Computed values

Compound, Space group, Theory, Result
Ba10CoMo9O40, I-4, r2SCAN+U, unit-cell volume (120 atoms) 1999 Å³; volume per atom 16.66 Å³
Ni4ZnB, Immm, r2SCAN meta-GGA, unit-cell volume (24 atoms) 244.3 Å³